Calculated properties

1. BiInSn2S5 (bismuth indium tin sulfide) (Cmc21): r2SCAN+rVV10 electrons per atom (filled shells, Sn 5s) 1.9, band centre from the valence band top (filled shells, Sn 5s) -5.37 eV, electrons per atom (filled shells, Sn 5p) 1.6, electrons per atom (filled shells, S 3p) 4.6, band centre from the valence band top (filled shells, S 3p) -2.75 eV
2. MgHfPt2Sb2 (magnesium hafnium platinum antimonide) (I-42d), positive charge carriers (holes): r2SCAN+SOC (remark: The undoped crystal's own electrons and holes change the coefficient by 10 μV/K or more up to 10¹⁹ per cm³ at 300 K, up to 10¹⁹ at 600 K and up to 10²⁰ at 900 K, and the second set's often at heavier doping and lower temperature too. Those values hang on the gap, and on giving electrons and holes the same relaxation time. HSE06 gives these bands a gap of 0.07 eV) highest power factor over relaxation time (300 K) 4.3 ×10¹⁰ W/(m K² s), highest power factor over relaxation time (600 K) 16 ×10¹⁰ W/(m K² s), highest power factor over relaxation time (900 K) 35 ×10¹⁰ W/(m K² s)
3. intermetallic ZnZr3 (Pmmn), at the lattice parameters of MgZr3: WC density of states within about 0.2 eV of the Fermi level 1.049 states/eV per atom
4. ErPt2Si2 (I4/mmm): r2SCAN meta-GGA (remark: 4f levels left out) calculated band gap 0.00 eV
5. CaMn2(P2O7)2 (P1): r2SCAN+U elastic constant (C24) 0.3 GPa, elastic constant (C25) -0.5 GPa, elastic constant (C26) 21.8 GPa, elastic constant (C34) -2.0 GPa, elastic constant (C35) 17.3 GPa, elastic constant (C36) 6.3 GPa
6. triclinic Dy2Si2O7: r2SCAN meta-GGA formation energy -3.52 eV/atom
7. K3(CO3)F (R-3c): r2SCAN shifted to the HSE06 gap onset of direct absorption at 1 per μm 7.29 eV, calculated onset above band gap 1.41 eV, onset of direct absorption at 10 per μm 8.49 eV, direct absorption at 589 nm 0.00 per μm, efficiency of an ideal solar cell 0.5 μm thick by direct absorption 0.0 %
8. orthorhombic LaLuO3, interstitial lutetium, at the defect's most favorable μ limit: r2SCAN with HSE06 band edges formation energy with Fermi level at valence band top (charge +3) -7.19 eV, formation energy with Fermi level at valence band top (charge +2) -2.71 eV, formation energy with Fermi level at valence band top (charge +1) 2.00 eV, formation energy with Fermi level at valence band top (charge 0) 7.05 eV, formation energy with Fermi level at valence band top (charge -1) 12.16 eV
9. Lu5As2O10Cl (C2/m): r2SCAN meta-GGA electron mass (at 5° from the normal to the ab plane) 1.1 m_e, electron mass (along b) 1.4 m_e, electron mass (at 5° from a) 5.9 m_e
10. monolayer PtSe2 on Tl(0001): r2SCAN+rVV10 unrelaxed work of separation 0.581 J/m², spacing 2.914 Å, work function of the contact 3.632 eV, change of vacuum level on adding the sheet 1.020 eV
11. Li2TlMnCl6 (P-1): r2SCAN+U+rVV10 electron mass (at 17° from b) 0.99 m_e, electron mass (at 18° from [10−1]) 1.6 m_e, electron mass (at 13° from [1−11]) 8.5 m_e
12. Tl2PbCuF6 (P-1): r2SCAN+U nearest neighbours (Cu–F) 1.92 Å, nearest neighbours (Pb–F) 2.43 Å, nearest neighbours (Tl–F) 2.67 Å
13. CsRb2K(TeO3)2 (P321): r2SCAN meta-GGA shear modulus 10.0 GPa, Young's modulus 26.3 GPa, Poisson ratio 0.31, density 4.06 g/cm³, hydrostatic bulk modulus 22.7 GPa, universal anisotropy index 0.46
14. Sr3C (Cmme): optB88-vdW density of states within about 0.2 eV of the Fermi level 1.018 states/eV per atom
15. PbPdO2 (lead palladium oxide) (Imma), positive charge carriers (holes): r2SCAN+SOC (remark: The undoped crystal's own electrons and holes change the coefficient by 10 μV/K or more up to 10¹⁹ per cm³ at 300 K, up to 10²⁰ at 600 K and up to 10²⁰ at 900 K, and the second set's often at heavier doping and lower temperature too. Those values hang on the overlap, and on giving electrons and holes the same relaxation time. r2SCAN can close a real gap. HSE06 gives these bands a gap of 0.94 eV) Seebeck coefficient at 600 K (doping 1e+18 per cm³) 23 μV/K, Seebeck coefficient at 600 K (doping 1e+19 per cm³) 40 μV/K, Seebeck coefficient at 600 K (doping 1e+20 per cm³) 98 μV/K
16. La3BeSbS7 (P63), T/K = 300: r2SCAN meta-GGA lattice thermal conductivity (a) 1.1 W/(m K), lattice thermal conductivity (b) 1.1 W/(m K), lattice thermal conductivity (c) 1.4 W/(m K)
17. Ba2Pt2Au2BiAsSb2 (Pm): TPSS density of states within about 0.2 eV of the Fermi level 0.342 states/eV per atom
18. SrMn3(PO4)3 (Imma): r2SCAN+U rms displacement at 298 K (P, a) 0.070 Å, rms displacement at 298 K (P, b) 0.068 Å, rms displacement at 298 K (P, c) 0.067 Å, rms displacement at 298 K (O, a) 0.092 Å, rms displacement at 298 K (O, b) 0.089 Å, rms displacement at 298 K (O, c) 0.088 Å
19. GaAl4BP6 (P1), cadmium at the aluminum position (site 2 of 4), 1 out of 8: DFT (PBEsol) substitution energy 1.76 eV
20. elpasolite Rb2NaGdF6: r2SCAN shifted to the HSE06 gap refractive index at long wavelengths 1.44, electronic permittivity 2.07, refractive index at 589 nm 1.45, Abbe number 100, onset of direct absorption at 1 per μm 8.67 eV, calculated onset above band gap 0.32 eV
21. intermetallic CaLaAg2 (Fm-3m): r2SCAN meta-GGA formation energy -0.31 eV/atom
22. Y4CrOS6(110) (Pmn21), top layer half a plane of Cr, then 2 S, from the bulk band edges: HSE06 hybrid DFT surface electron affinity 2.88 eV
23. IrCd4 (Ccce): TASK calculated band gap 0.00 eV
24. C18H18N2 (P-1): r2SCAN+rVV10 electron density of states mass 11 m_e, effective density of conduction states at 300 K 9.6e+20 per cm³, distance to the next conduction band 0.21 eV, hole mass 1.4 m_e, hole density of states mass 1.8 m_e, effective density of valence states at 300 K 6.3e+19 per cm³
25. VTeI (P21/m): HSE06 hybrid DFT calculated least direct gap 1.08 eV
26. KLuS2 (potassium lutetium sulfide) (R-3m), electron transport: HSE06+SOC Seebeck coefficient at 900 K (doping 1e+18 per cm³) -675 μV/K, Seebeck coefficient at 900 K (doping 1e+19 per cm³) -477 μV/K, Seebeck coefficient at 900 K (doping 1e+20 per cm³) -283 μV/K, Seebeck coefficient at 900 K (doping 1e+21 per cm³) -115 μV/K
27. intermetallic CaMg7Al5 (Imm2): r2SCAN meta-GGA volume 20.9 Å³/atom
28. Ca2InAlO5 (calcium indium aluminum oxide) (Cmc21): r2SCAN meta-GGA formation energy -2.84 eV/atom
29. intermetallic ScPtCuSn (F-43m): DFT-LDA density of states within about 0.4 eV of the Fermi level 0.365 states/eV per atom
30. SrCuSeF (P4/nmm), copper vacancy, at the defect's most favorable μ limit: r2SCAN with HSE06 band edges formation energy with Fermi level at valence band top (charge 0) 0.50 eV, formation energy with Fermi level at valence band top (charge -1) 0.61 eV
31. BaMnVF7 (barium manganese vanadium fluoride) (C2/c): r2SCAN+U magnetic moment 0.70 μB/atom
32. Li3MnCl6 (lithium manganese chloride) (P21/c): r2SCAN+U electron mass (along b) 8.3 m_e, electron mass (at 11° from a) 39 m_e